DFT results

At the r2SCAN+rVV10 level, monoclinic F<sub>7</sub>PdRu (P2<sub>1</sub>) shows a net moment per formula unit of 0.00 μB.
At the r2SCAN+rVV10 level, rhombohedral As<sub>2</sub>K<sub>4</sub>Rb (R-3m) shows a total magnetic moment of 0.00 μB per formula unit.
At the PBE+D3(BJ) level, monoclinic InSe<sub>4</sub>V (P2/m) shows a magnetic moment per formula unit of 0.41 μB.
At the r2SCAN level, tetragonal GeRu<sub>2</sub>V<sub>2</sub> (I4/mmm) shows a total magnetic moment per formula unit of 0.00 μB.
At the r2SCAN level, CuTaO3 (R-3c) shows a magnetic moment per formula unit of 0.00 μB.
At the PBE+U level, orthorhombic Ge<sub>2</sub>MnNi<sub>3</sub>O<sub>8</sub> (Pmc2<sub>1</sub>) shows a net moment per formula unit of 0.00 μB.
At the rVV10 level, Np2Rh2In (P4/mbm) (remark: other calculations of this phase find no net moment) shows a magnetic moment per formula unit of 6.99 μB.
According to r2SCAN, cubic AmCdHg<sub>2</sub> (Fm-3m) has a M<sub>tot</sub> per f.u. of 0.00 Bohr magnetons.
According to r2SCAN, triclinic Cu<sub>2</sub>O<sub>15</sub>V<sub>6</sub> (P-1) (remark: the magnetic order is undecided) has a total magnetic moment of 0.61 μB per formula unit.
At the rev-vdW-DF2 level, tetragonal ScSe<sub>3</sub> (P4/ncc) shows a total magnetic moment per formula unit of 0.00 μB.
According to HSE06+D3, h-holmium manganite (remark: 4f moments left out) has a magnetic moment of 1.33 μB/formula unit.
At the r2SCAN+rVV10 level, zircon-type bismuth vanadium tetraoxide shows a total magnetic moment per formula unit of 0.00 μB.